La2Ni3P4 (space group P-4m2, No. 115), Co_{Ni} (site 3 of 3), 1 of 12 replaced by mBEEF -> average DOS within approximately ±0.4 eV of the Fermi level 0.431 states/eV per atom
Ir3RhIn4 (space group I4/mmm), neutral In-on-Ir antisite (14-fold site), 32-atom cell by r2SCAN+SOC -> average DOS within approximately ±0.4 eV of the Fermi level 0.490 states/eV per atom
Y3Zn (space group P4/mmm), Cu substituting for Zn, 1 in 8 by r2SCAN -> average DOS within approximately ±0.4 eV of the Fermi level 1.214 states/eV per atom
ScFe2Pt9 (space group P4/mmm, No. 123) by LDA (remark: not the ground state) -> average DOS within approximately ±0.4 eV of the Fermi level 1.005 states/eV per atom, spin polarisation in the vicinity of the Fermi level -26.10 %, maximum local spin moment 3.053 μB